formula & space group & functional & phonon entropy S$_{ph}$(50 K) [J/(mol K)] & phonon entropy S$_{ph}$(100 K) [J/(mol K)] & phonon entropy S$_{ph}$(200 K) [J/(mol K)] & phonon entropy S$_{ph}$(298 K) [J/(mol K)] & phonon entropy S$_{ph}$(600 K) [J/(mol K)] & phonon entropy S$_{ph}$(1000 K) [J/(mol K)] \\
\hline
Cu4HfS4 & I-42m & DFT-r2SCAN & 38.7 & 111.6 & 226.8 & 306.9 & 456.3 & 569.7 \\
Na2Mg2FeH8 & Pbam & DFT-r2SCAN & 9 & 40 & 108 & 165 & 308 & 445 \\
ScIn3S6 & P21/m & DFT-r2SCAN & 36 & 105 & 228 & 316 & 483 & 609 \\
cation-ordered rock-salt lithium orthoniobate (Li3NbO4) & - & DFT-r2SCAN & 4.0 & 20.8 & 76.8 & 129.6 & 248.0 & 344.8 \\